Calculated properties

PtN2O2 (space group R-3m, rhombohedral) by DFT (LDA) (remark: doubtful: it relaxed to a cell whose proportions differ from the given one's by over 8%) -> unit cell volume (hexagonal axes) 190.8 Å³, number of atoms in the cell 15
La12Sb3PO28 (space group C2/m, monoclinic) by r2SCANh -> volume of the unit cell 1282 Å³, number of formula units Z 2, volume per atom 14.57 Å³
BiSm2O2 (space group I4/mmm, tetragonal) by SevenNet-0 (machine-learned potential) -> unit cell volume (Z = 2) 219.9 Å³
W2Al5N7 (space group P-6m2) by DFT-r2SCAN -> cell volume 129.6 Å³, number of atoms in the cell 14
RhAuSe2 (space group R-3m, rhombohedral) by N12 -> unit cell volume (hexagonal axes) 260.6 Å³, number of formula units Z 3, volume per atom 21.72 Å³
In3Mn5O12 (space group P1, triclinic) by r2SCAN+U -> unit cell volume 212.4 Å³, number of atoms in the cell 20
Al2Ga4P4S3 (space group Cmc2_1, orthorhombic) by DFT-HSE06 -> cell volume V (52 atoms) 1110 Å³
Sr4CaHg (space group P4/mmm) by PET-OMAD-S (machine-learned potential) -> conventional cell volume (6 atoms) 254.6 Å³